First-principles data

Formula	Symmetry	Theory	Volume of the unit cell [Å³]	Number of atoms in the cell
In2GaAlO6	P-6m2	LDA	110.4	10